Calculated properties

According to r2SCAN+rVV10, monoclinic Na3LaNp2Se6 (C2/m) has an average electron effective mass of 0.45 m₀.

According to DFT (r2SCAN), monoclinic Zn2Al2S5 (P21) has an average electron effective mass of 0.30 m₀.

According to DFT (r2SCAN), MgAg2SiSe2S2 (Pc) has an average electron effective mass of 0.21 m₀.

At the hybrid DFT (HSE06) level, rhombohedral Cd3Be2Se4Te (R3m) shows an average electron effective mass of 0.15 m₀.